Bi2O5Se (space group Cc) (gap: HSE06, wavelength: 589, thickness: 500) was studied in r²SCAN+rVV10, where its calculated E_P at the smallest direct gap equals 0.54 eV.
Within DFT (r2SCAN), Hf4La2O11 (space group Cm) (gap: HSE06, wavelength: 589, thickness: 500) is found to have a calculated E_P at the smallest direct gap of 0.00 eV.
1T-CCl2Lu2 was studied in r²SCAN+D4, where its calculated E_P at the smallest direct gap equals 1.46 eV and its calculated offset of the absorption edge above E_g equals 0.16 eV.
Within r²SCAN+rVV10, Au2IBr (space group Cmme) (gap: HSE06, wavelength: 589, thickness: 500) is found to have a calculated E_P at the smallest direct gap of 0.00 eV.
CsZnPSe4 (space group I222) was studied in r²SCAN+rVV10, where its calculated E_P at the smallest direct gap equals 0.01 eV.
Within r²SCAN+rVV10, Cs2Pd3S4 (space group Fmmm) is found to have a calculated E_P at the smallest direct gap of 0.25 eV.
Within r²SCAN+rVV10, Cs2As3 (space group Fmmm) is found to have a calculated E_P at the smallest direct gap of 0.07 eV.
Within r²SCAN+rVV10, O2PbSn (space group Pmma) (gap: HSE06, wavelength: 808, thickness: 500) is found to have a calculated E_P at the smallest direct gap of 0.56 eV.
In4Te3 (space group Pnnm) was studied in r²SCAN+rVV10, where its calculated E_P at the smallest direct gap equals 1.46 eV.
Cr3TiO6 (space group P1) (gap: HSE06, wavelength: 589, thickness: 500) was studied in r²SCAN+U, where its calculated E_P at the smallest direct gap equals 0.05 eV.
Within r²SCAN+rVV10, SrNb2WSe6 (space group P-6) is found to have a calculated E_P at the smallest direct gap of 2.77 eV and a calculated offset of the absorption edge above E_g of 0.18 eV.
Br2CaNa2Te (space group I4/mmm) was studied in r²SCAN+rVV10, where its calculated E_P at the smallest direct gap equals 4.69 eV.
Cl2O5W2 (space group C2/m) was studied in r²SCAN+D4, where its calculated E_P at the smallest direct gap equals 1.60 eV.
IRaTe (space group P4bm) (gap: HSE06, wavelength: 589, thickness: 500) was studied in DFT (r2SCAN), where its calculated E_P at the smallest direct gap equals 0.63 eV.
CuH (space group P63mc) was studied in DFT (r2SCAN), where its calculated E_P at the smallest direct gap equals 3.98 eV.
Within r²SCAN+rVV10, BeK4P2 (space group R-3m) is found to have a calculated E_P at the smallest direct gap of 0.00 eV.
BrSbSe (space group Pnma) was studied in r²SCAN+D4, where its calculated E_P at the smallest direct gap equals 0.20 eV.
Within DFT (r2SCAN), rutile O2Sn (space group P4_2/mnm) (gap: HSE06, wavelength: 589, thickness: 500) is found to have a calculated E_P at the smallest direct gap of 0.00 eV.
Within DFT-PBEsol, AgCaLuS3 (space group C2/m) (gap: HSE06, wavelength: 589, thickness: 500) is found to have a calculated E_P at the smallest direct gap of 0.01 eV.
Within r²SCAN+rVV10, As2BaMgO7 (space group P2_1/c) (gap: G0W0, wavelength: 205, thickness: 500) is found to have a calculated E_P at the smallest direct gap of 0.11 eV.
Within r²SCAN+rVV10, Ga2Ra3Se6 (space group C2/c) is found to have a calculated E_P at the smallest direct gap of 1.94 eV.
Within r²SCAN+rVV10, P4S3 (space group R3m) is found to have a calculated E_P at the smallest direct gap of 0.00 eV.
AsNa (space group P2_1/c) was studied in DFT (r2SCAN), where its calculated E_P at the smallest direct gap equals 0.78 eV.